## NaGaH4 (space group Cmcm), (100) surface, ending in H over NaGaH2
r2SCAN results
mean in-plane tensile surface stress: 0.2 N/m

## (001) CaBi2O4 surface (space group C2/m), outermost layer O, subsurface Bi
r2SCAN results
mean in-plane tensile surface stress: 0.5 N/m

## NbAu2 (space group P6/mmm), (0001) surface, ending in half a plane of Nb over 2 Au
r2SCAN results
mean in-plane tensile surface stress: 2.1 N/m

## (111) Y2Ru4IrB4 surface (space group Fmmm), outermost layer half a plane of Ru, subsurface Y
r2SCAN results
mean in-plane tensile surface stress: 1.5 N/m

## (001) Ag2CdSnS4 surface (space group I-42m), outermost layer half a plane of Ag, subsurface 2 S
r²SCAN+rVV10 results
mean in-plane tensile surface stress: 0.1 N/m

## Ca19In8N7 (space group Fm-3m), (110) surface, ending in 3 Ca (out of Ca7N2) over Ca4N2 (out of Ca7N2) and 2 In
r2SCAN results
mean in-plane tensile surface stress: 0.0 N/m

## Ag3SbS4 (space group Pmn21), (010) surface, ending in 2 S over 2 Ag
r2SCAN results
mean in-plane tensile surface stress: 0.2 N/m

## (103) Li2AuSn2 surface (space group I41/amd), outermost layer Li, subsurface Li and AuSn2
r2SCAN results
mean in-plane tensile surface stress: 0.1 N/m

## (10-10) dinickel germanide surface (space group P63/mmc), outermost layer half a plane of Ni, subsurface NiGe
r2SCAN results
mean in-plane tensile surface stress: 3.0 N/m

## (100) FeSi-type ruthenium monosilicide surface (space group P213), outermost layer Ru, subsurface Si
r2SCAN results
mean in-plane tensile surface stress: 3.4 N/m

## InGeS3 (space group P-31m), (2-1-15) surface, ending in Ge0.5S1.5 (out of InGeS3) over InGe0.5S1.5 (out of InGeS3) and InGeS3
r²SCAN+rVV10 results
mean in-plane tensile surface stress: 0.2 N/m

## (112) La2Pd4InSn3 surface (space group P-4m2), outermost layer PdSn, subsurface La2Pd2InSn
r2SCAN results
mean in-plane tensile surface stress: 0.2 N/m

## (21-34) La6BiO12 surface (space group R-3), outermost layer 2 O, subsurface LaO
r2SCAN results
mean in-plane tensile surface stress: 0.5 N/m

## (101) Ta2Ru surface (space group I4/mmm), outermost layer Ta, subsurface Ru
r2SCAN results
mean in-plane tensile surface stress: 2.8 N/m

## Gd6MoO12 (space group R-3), (11-20) surface, ending in Gd over O
r2SCAN results
mean in-plane tensile surface stress: 0.8 N/m

## (100) Sr2PtIrO6 surface (space group C2/m), outermost layer Sr, subsurface O
r2SCAN results
mean in-plane tensile surface stress: -0.2 N/m